Computed values

r2SCAN+rVV10 gives R-3m B13C2(01-12) on P21/c Sr2B2O5(100) (remark: this method failed a lab check: work of separation) a work of interfacial separation of 1.81 J/m².

r2SCAN gives CdZnTe2 (Cm) a ΔH_f of -0.56 eV atom⁻¹.

PBEsol gives a (11-20)-oriented PtCu₄Ga surface (P-3m1) (8.3 Å film) a density of electronic states g(E) within roughly 0.2 eV on either side of the Fermi level of 0.347 states/eV per atom.

r2SCAN gives Cs₂Na₂HgSb₂ (R-3m) (remark: without LO-TO splitting) a top zone-centre optical mode of 194 cm⁻¹.

r2SCAN predicts that Ga₂SeS₂ (Imm2) has a highest phonon frequency ω_max of 380 cm⁻¹, a highest longitudinal-optic mode frequency at the Brillouin zone centre of 380 cm⁻¹, an arithmetic mean of the phonon frequencies of 206 cm⁻¹, a Debye temperature from the mean phonon frequency of 395 K, a maximum phonon gap width Δω_max of 38 cm⁻¹ and a zero-point vibrational energy (ZPVE) of 38.2 meV/atom.

r2SCAN predicts that Sr₂RuH₆ (Fm-3m) (at 300 K) has a median group velocity of heat-carrying phonons of 2.6 km/s.

r2SCAN+rVV10 gives C4H11NO4 (P21) a number of electrons in occupied 2p states per N atom of 4.0 and a DOS-weighted average of E − E_VBM over occupied N 2p states of -6.96 eV.

SevenNet-0 (machine-learned potential) predicts that MnPd₂PtNi₄ (P4/mmm) has an elastic constant C44 of 85.72 GPa, a Hill-averaged Poisson ratio of 0.345, an isotropic aggregate V_P of 4.798 km/s, a shear sound speed (polycrystalline) of 2.336 km/s and a Debye temperature from elastic constants of 333.9 K.

r2SCAN gives hole self-trapping in kappa-Al₂O₃ a self-trapping energy E_ST of 1.28 eV, a trap level above the valence band edge of 2.84 eV, a structural distortion energy ΔE_dist of 1.56 eV and an activation energy for hopping of 0.43 eV.

r2SCAN predicts that a neutral yttrium-site vacancy (VY) in Y₃Ni₂RhAs₃ (Cmcm) (Y-rich) has a ΔE_f of 4.53 eV.

r2SCAN shifted to the HSE06 gap+SOC gives CsNpO₄ (P4/mmm) a refractive index for 589 nm light polarised normal to the c axis of 2.44 and a refractive index for 589 nm light polarised parallel to the c-axis of 2.05.

optB86b-vdW predicts that Nb₂Ni (P4/nmm) (remark: doubtful: it includes the strain energy of another functional's geometry) has a ΔH_f of -0.10 eV atom⁻¹.

r2SCAN predicts that Pr₅Ni₆In₁₁ (Cmmm) has a 44 component of the elastic stiffness tensor in Voigt notation of 44.1 GPa, a 55 component of the elastic stiffness tensor in Voigt notation of 50.9 GPa and a 66 component of the elastic stiffness tensor in Voigt notation of 40.2 GPa.

r2SCAN+rVV10 gives C₁₁H₆ClMnO₄S (P-1) a main component V_zz of the EFG tensor at Mn of -3.26 ×10²¹ V/m², an asymmetry parameter η of the Mn EFG tensor of 0.24, a Mn quadrupolar coupling magnitude of 26.0 MHz, a maximum manganese nuclear quadrupole resonance (NQR) frequency of 7.72 MHz, a main component V_zz of the EFG tensor at S of 15.4 ×10²¹ V/m² and an asymmetry parameter η of the S EFG tensor of 0.86.

r2SCAN gives Sc₈Ta₈N₁₆H (P-6m2) (no spin) a volume per atom of 10.5 Å3/atom.

r2SCAN+rVV10 predicts that GaS (P-6m2) (at 600 K) has a phononic part of the thermal conductivity for heat flow along the crystallographic a axis of 18 W/(m·K), a κ_L,b of 18 W/(m·K) and a c-axis lattice thermal conductivity of 1.1 W/(m·K).